Computed values

[DFT-r2SCAN] Mg6ZnIn2 (P42/mnm, No. 136): nearest neighbours (Mg–Zn) = 2.90 Å, nearest neighbours (Mg–In) = 3.04 Å
[r²SCAN+U+rVV10] TlPbMn2Cl8 (P-3): volume = 27.7 Å³ per atom
[r²SCAN+rVV10] PbS2 (C2/c, No. 15): energy of formation = -0.36 eV per atom
[DFT-PBEsol] LaY2O4 (Cmcm, No. 63), constrained to the LaSc2O4 lattice: elastic Debye temperature = 496.1 K